Calculated properties

crystal  symmetry  method  remark  total magnetic moment [μB per formula unit]
SrInSn  P6$_{3}$mc, #186  HSE  -  0.00
Ta$_{9}$MnFe$_{10}$Sb$_{10}$  P$\bar{4}$m2, #115  r²SCAN  the magnetic order is undecided  2.00
AlB2-type HoB$_{2}$  -  PBE+U  other calculations of this phase find no net moment  4.07
PrIrSi$_{3}$  I4mm, #107  GGA-PBE  4f moments left out  0.00
Cs$_{7}$Cu$_{2}$Cl$_{11}$  P$\bar{1}$, #2  r²SCAN+rVV10  the magnetic order is undecided  2.0
RbMo2O4F5  Pnma, no. 62  HSE06+D3  -  0.00
CaCu5Sb  P4/nmm  r²SCAN  -  0.00
RbAu3Cd5  Cmcm  r²SCAN  -  0.00
In$_{2}$MnSn$_{2}$S$_{6}$  C2/m, #12  HSE  another spin order may be lower  5.00
ScCr$_{2}$As$_{2}$  Pnma, #62  r²SCAN+rVV10  -  0.00
ScP$_{3}$O$_{9}$  Cc, #9  r²SCAN  -  0.00
AlS  P6$_{3}$/mmc, #194  r²SCAN+rVV10  -  0.00
Bi2SnTe5  R-3m  r²SCAN+rVV10  -  0.00
Sc$_{5}$Bi$_{3}$  P6$_{3}$/mcm, #193  r²SCAN  -  1.5
Mo$_{4}$IrCoSi$_{2}$  P$\bar{4}$m2, #115  r²SCAN  another spin order may be lower  1.63
Cr$_{4}$Ge$_{2}$O$_{9}$  C2, #5  r²SCAN+U  -  0.00
Pt$_{3}$Co$_{7}$  Amm2, #38  r²SCAN  another spin order may be lower  14.25
Sr$_{4}$MgAs$_{8}$O$_{24}$I$_{2}$  P$\bar{3}$, #147  r²SCAN+rVV10  -  0.00
Ti3Nb3Pb2  R32  PBEsol+SOC  another spin order may be lower  0.61
half-Heusler TiCoSb  -  r²SCANh  -  0.00
SrMnGeO5  C2/c  r²SCAN+U  -  0.00
Li$_{4}$Mg$_{2}$ON$_{2}$  R3m, #160  r²SCAN+rVV10  -  0.00
Sr$_{2}$PdO$_{3}$  Immm, #71  r²SCAN  -  0.00
Sc10Ga3Sb3  Pmm2  r²SCAN  -  0.00
SrPd$_{5}$Sn$_{3}$  Pnma, #62  GGA-PBEsol  -  0.00
Rb$_{3}$La$_{2}$CeS$_{6}$  C2/m, #12  r²SCAN+rVV10  -  1.00
Zr$_{7}$TiMo$_{16}$O$_{64}$  C2/m, #12  rev-vdW-DF2  -  0.00
Mn$_{3}$As  Cmcm, #63  GGA-PBEsol  not the ground state  2.72
TiV$_{2}$MoO$_{8}$  P$\bar{1}$, #2  GGA-PBEsol  another spin order may be lower  3.37
Cs$_{5}$AgCl$_{4}$  R$\bar{3}$m, #166  r²SCAN  -  0.00
MgV3O8  P21/c  r²SCAN+U  the magnetic order is undecided  1.00
Ti$_{3}$Cu$_{3}$Sb$_{4}$  R3m, #160  r²SCAN+rVV10  the magnetic order is undecided  1.16